Calculated properties

| Formula | Space group | Theory | Result |
|---|---|---|---|
| Ac2MgFeO6 | C2/m | r2SCAN+U | Ac-site Vzz 10.9 ×10²¹ V/m²; EFG asymmetry parameter η at the Ac site 0.54 |
| Rb2Pd3Se4 | Fddd | r2SCAN+rVV10 | Rb-site Vzz -2.62 ×10²¹ V/m²; EFG asymmetry parameter η at the Rb site 0.83; magnitude of the Rb quadrupole coupling constant 8.45 MHz; maximum rubidium nuclear quadrupole resonance (NQR) frequency 4.69 MHz; Se-site Vzz -2.20 ×10²¹ V/m²; EFG asymmetry parameter η at the Se site 0.94 |
| Ti4Mo2Al3C3 | C2/c | r²SCAN | Mo-site Vzz 2.00 ×10²¹ V/m²; EFG asymmetry parameter η at the Mo site 0.39; magnitude of the Mo quadrupole coupling constant 1.06 MHz; maximum molybdenum nuclear quadrupole resonance (NQR) frequency 0.310 MHz |
| FrK2Cu3As2 | R-3m | r2SCAN+rVV10 | Cu-site Vzz -8.79 ×10²¹ V/m²; EFG asymmetry parameter η at the Cu site 0.01; magnitude of the Cu quadrupole coupling constant 46.8 MHz; maximum copper nuclear quadrupole resonance (NQR) frequency 23.4 MHz; As-site Vzz 0.99 ×10²¹ V/m²; EFG asymmetry parameter η at the As site 0.00 |
| CsCuH2 | R-3m | r²SCAN | Cs-site Vzz 15.3 ×10²¹ V/m²; EFG asymmetry parameter η at the Cs site 0.45; magnitude of the Cs quadrupole coupling constant 1.27 MHz; maximum cesium nuclear quadrupole resonance (NQR) frequency 0.266 MHz; Cu-site Vzz 4.43 ×10²¹ V/m²; EFG asymmetry parameter η at the Cu site 0.31 |
| TaNbPd4 | Pmmm | r²SCAN | Ta-site Vzz -4.98 ×10²¹ V/m²; EFG asymmetry parameter η at the Ta site 0.56; magnitude of the Ta quadrupole coupling constant 382 MHz; maximum tantalum nuclear quadrupole resonance (NQR) frequency 79.1 MHz; Nb-site Vzz -3.48 ×10²¹ V/m²; EFG asymmetry parameter η at the Nb site 0.74 |
| YSiO | R-3m | r²SCAN | Y-site Vzz 2.52 ×10²¹ V/m²; EFG asymmetry parameter η at the Y site 0.00; Si-site Vzz -3.40 ×10²¹ V/m²; EFG asymmetry parameter η at the Si site 0.00; O-site Vzz -0.81 ×10²¹ V/m²; EFG asymmetry parameter η at the O site 0.00 |
| Mn23B2C4 | Imm2 | r²SCAN | B-site Vzz 0.45 ×10²¹ V/m²; EFG asymmetry parameter η at the B site 0.25; magnitude of the B quadrupole coupling constant 0.443 MHz; maximum boron nuclear quadrupole resonance (NQR) frequency 0.224 MHz |